Task: estimate the HSE06 with spin–orbit coupling result for conduction electrons in Al14 Ca11 O32 [#5].
Answer: maximum PF/τ at 300 K 3.0 ×10¹⁰ W/(m K² s), maximum PF/τ at 600 K 8.4 ×10¹⁰ W/(m K² s) and maximum PF/τ at 900 K 15 ×10¹⁰ W/(m K² s)

Q: What does r2SCAN with spin–orbit coupling give for hole carriers in As4 Si2 Sr3 [#15] (remark: The undoped crystal's own electrons and holes change the coefficient by 10 μV/K or more up to 10¹⁸ per cm³ at 900 K, and the second set's often at heavier doping and lower temperature too. Those values hang on the gap, and on giving electrons and holes the same relaxation time. r2SCAN usually makes a gap too narrow. HSE06 gives these bands a gap of 1.47 eV)?
A: The maximum PF/τ at 300 K is 12 ×10¹⁰ W/(m K² s), the maximum PF/τ at 600 K is 21 ×10¹⁰ W/(m K² s) and the maximum PF/τ at 900 K is 25 ×10¹⁰ W/(m K² s).

Q: What does r2SCAN with spin–orbit coupling give for conduction electrons in Ba3 Hf2 Se7 [#139] (remark: The undoped crystal's own electrons and holes change the coefficient by 10 μV/K or more up to 10¹⁸ per cm³ at 600 K and up to 10¹⁹ at 900 K, and the second set's often at heavier doping and lower temperature too. Those values hang on the gap, and on giving electrons and holes the same relaxation time. r2SCAN usually makes a gap too narrow. HSE06 gives these bands a gap of 0.94 eV)?
A: The maximum PF/τ at 300 K is 6.2 ×10¹⁰ W/(m K² s), the maximum PF/τ at 600 K is 14 ×10¹⁰ W/(m K² s) and the maximum PF/τ at 900 K is 22 ×10¹⁰ W/(m K² s).

Q: What does HSE06 with spin–orbit coupling give for conduction electrons in Cr2 K2 O8 Pb1 [#166]?
A: The maximum PF/τ at 300 K is 8.2 ×10¹⁰ W/(m K² s), the maximum PF/τ at 600 K is 15 ×10¹⁰ W/(m K² s) and the maximum PF/τ at 900 K is 22 ×10¹⁰ W/(m K² s).

Task: estimate the r2SCAN with spin–orbit coupling result for electrons in Ca2AlSbO6 [P21/c].
Answer: maximum PF/τ at 300 K 3.0 ×10¹⁰ W/(m K² s), maximum PF/τ at 600 K 8.2 ×10¹⁰ W/(m K² s) and maximum PF/τ at 900 K 15 ×10¹⁰ W/(m K² s)

Q: What does r2SCAN with spin–orbit coupling give for hole carriers in C10H12CdN4O4 [#2] (remark: The holes are so heavy that they may hop rather than move in bands, which the calculation assumes)?
A: The maximum PF/τ at 300 K is 1.4 ×10¹⁰ W/(m K² s), the maximum PF/τ at 600 K is 3.3 ×10¹⁰ W/(m K² s) and the maximum PF/τ at 900 K is 5.7 ×10¹⁰ W/(m K² s).

Q: What does r2SCAN with spin–orbit coupling give for conduction electrons in Ag1 Ga1 O4 Zn2 [#121] (remark: The undoped crystal's own electrons and holes change the coefficient by 10 μV/K or more up to 10¹⁸ per cm³ at 600 K and up to 10¹⁹ at 900 K, and the second set's often at heavier doping and lower temperature too. Those values hang on the gap, and on giving electrons and holes the same relaxation time. r2SCAN usually makes a gap too narrow. HSE06 gives these bands a gap of 1.60 eV)?
A: The maximum PF/τ at 300 K is 1.7 ×10¹⁰ W/(m K² s), the maximum PF/τ at 600 K is 4.7 ×10¹⁰ W/(m K² s) and the maximum PF/τ at 900 K is 8.6 ×10¹⁰ W/(m K² s).

Task: estimate the r2SCAN with spin–orbit coupling result for conduction electrons in wurtzite BP.
Answer: maximum PF/τ at 300 K 17 ×10¹⁰ W/(m K² s), maximum PF/τ at 600 K 61 ×10¹⁰ W/(m K² s) and maximum PF/τ at 900 K 120 ×10¹⁰ W/(m K² s)

Task: estimate the r2SCAN with spin–orbit coupling result for hole carriers in Ga1 Ge1 N1 Sr2 [#11] (remark: The undoped crystal's own electrons and holes change the coefficient by 10 μV/K or more up to 10¹⁸ per cm³ at 300 K, up to 10¹⁹ at 600 K and up to 10²⁰ at 900 K, and the second set's often at heavier doping and lower temperature too. Those values hang on the gap, and on giving electrons and holes the same relaxation time. r2SCAN usually makes a gap too narrow. HSE06 gives these bands a gap of 0.50 eV).
Answer: maximum power factor per unit relaxation time (PF/τ) for Seebeck magnitudes ≥ 100 μV/K at 300 K 8.7 ×10¹⁰ W/(m K² s)

Task: estimate the r2SCAN with spin–orbit coupling result for conduction electrons in Al2 Mg1 S4 [#166].
Answer: maximum PF/τ at 300 K 26 ×10¹⁰ W/(m K² s), maximum PF/τ at 600 K 67 ×10¹⁰ W/(m K² s) and maximum PF/τ at 900 K 110 ×10¹⁰ W/(m K² s)

Q: What does HSE06 with spin–orbit coupling give for conduction electrons in Cs2 F6 Hf1 [#164]?
A: The maximum PF/τ at 300 K is 2.8 ×10¹⁰ W/(m K² s), the maximum PF/τ at 600 K is 6.2 ×10¹⁰ W/(m K² s) and the maximum PF/τ at 900 K is 9.6 ×10¹⁰ W/(m K² s).

Task: estimate the r2SCAN with spin–orbit coupling result for conduction electrons in Mo1 S2 [#194].
Answer: maximum PF/τ at 300 K 23 ×10¹⁰ W/(m K² s), maximum PF/τ at 600 K 61 ×10¹⁰ W/(m K² s) and maximum PF/τ at 900 K 87 ×10¹⁰ W/(m K² s)

Task: estimate the r2SCAN with spin–orbit coupling result for hole carriers in Al1 La1 O4 Sr1 [#107].
Answer: maximum PF/τ at 300 K 28 ×10¹⁰ W/(m K² s), maximum PF/τ at 600 K 52 ×10¹⁰ W/(m K² s) and maximum PF/τ at 900 K 63 ×10¹⁰ W/(m K² s)

Task: estimate the r2SCAN with spin–orbit coupling result for hole carriers in As1 Te1 Ti1 [#71] (remark: The undoped crystal's own electrons and holes change the coefficient by 10 μV/K or more up to 10²¹ per cm³ at 300 K, up to 10²¹ at 600 K and up to 10²¹ at 900 K, and the second set's often at heavier doping and lower temperature too. Those values, of which some even have their sign reversed, hang on the overlap, and on giving electrons and holes the same relaxation time. r2SCAN can close a real gap. HSE06 gives these bands no gap).
Answer: maximum PF/τ at 300 K 1.1 ×10¹⁰ W/(m K² s), maximum PF/τ at 600 K 5.8 ×10¹⁰ W/(m K² s) and maximum PF/τ at 900 K 7.4 ×10¹⁰ W/(m K² s)

Task: estimate the r2SCAN with spin–orbit coupling result for electrons in Mg2TiTa2N6 [C2/m] (remark: The undoped crystal's own electrons and holes change the coefficient by 10 μV/K or more up to 10¹⁸ per cm³ at 900 K, and the second set's often at heavier doping and lower temperature too. Those values hang on the gap, and on giving electrons and holes the same relaxation time. r2SCAN usually makes a gap too narrow. HSE06 gives these bands a gap of 1.65 eV).
Answer: maximum power factor per unit relaxation time (PF/τ) for Seebeck magnitudes ≥ 100 μV/K at 300 K 10 ×10¹⁰ W/(m K² s)

Q: What does HSE06 with spin–orbit coupling give for conduction electrons in Ge1 O4 Sn1 [#65]?
A: The maximum PF/τ at 300 K is 2.0 ×10¹⁰ W/(m K² s), the maximum PF/τ at 600 K is 5.7 ×10¹⁰ W/(m K² s) and the maximum PF/τ at 900 K is 10 ×10¹⁰ W/(m K² s).

Q: What does HSE06 with spin–orbit coupling give for conduction electrons in α-SrCN2?
A: The maximum PF/τ at 300 K is 3.6 ×10¹⁰ W/(m K² s), the maximum PF/τ at 600 K is 9.9 ×10¹⁰ W/(m K² s) and the maximum PF/τ at 900 K is 17 ×10¹⁰ W/(m K² s).

Task: estimate the HSE06 with spin–orbit coupling result for hole carriers in Ge1 S4 Sc2 [#62].
Answer: maximum PF/τ at 300 K 3.4 ×10¹⁰ W/(m K² s) and maximum PF/τ at 600 K 8.5 ×10¹⁰ W/(m K² s)

Task: estimate the r2SCAN with spin–orbit coupling result for hole carriers in Ba2 F6 Sr1 [#71] (remark: The holes are so heavy that they may hop rather than move in bands, which the calculation assumes).
Answer: maximum PF/τ at 300 K 11 ×10¹⁰ W/(m K² s), maximum PF/τ at 600 K 10 ×10¹⁰ W/(m K² s) and maximum PF/τ at 900 K 9.4 ×10¹⁰ W/(m K² s)

Q: What does r2SCAN with spin–orbit coupling give for hole carriers in perovskite CaZrS3 [#62]?
A: The maximum power factor per unit relaxation time (PF/τ) for Seebeck magnitudes ≥ 100 μV/K at 300 K is 4.5 ×10¹⁰ W/(m K² s).

Task: estimate the HSE06 with spin–orbit coupling result for hole carriers in Br1 Cs1 O3 [#160].
Answer: maximum PF/τ at 300 K 5.8 ×10¹⁰ W/(m K² s), maximum PF/τ at 600 K 16 ×10¹⁰ W/(m K² s) and maximum PF/τ at 900 K 23 ×10¹⁰ W/(m K² s)

Task: estimate the r2SCAN with spin–orbit coupling result for electrons in NaMgAs [P4/nmm].
Answer: maximum PF/τ at 300 K 7.1 ×10¹⁰ W/(m K² s), maximum PF/τ at 600 K 24 ×10¹⁰ W/(m K² s) and maximum PF/τ at 900 K 47 ×10¹⁰ W/(m K² s)

Q: What does r2SCAN with spin–orbit coupling give for holes in LiZnSb [F-43m] (remark: The undoped crystal's own electrons and holes change the coefficient by 10 μV/K or more up to 10¹⁸ per cm³ at 900 K, and the second set's often at heavier doping and lower temperature too. Those values hang on the gap, and on giving electrons and holes the same relaxation time. r2SCAN usually makes a gap too narrow. HSE06 gives these bands a gap of 1.17 eV)?
A: The maximum power factor per unit relaxation time (PF/τ) for Seebeck magnitudes ≥ 100 μV/K at 600 K is 15 ×10¹⁰ W/(m K² s) and the maximum power factor per unit relaxation time (PF/τ) for Seebeck magnitudes ≥ 100 μV/K at 900 K is 33 ×10¹⁰ W/(m K² s).

Task: estimate the r2SCAN with spin–orbit coupling result for conduction electrons in orthorhombic-I ZrO2.
Answer: maximum power factor per unit relaxation time (PF/τ) for Seebeck magnitudes ≥ 100 μV/K at 300 K 8.1 ×10¹⁰ W/(m K² s)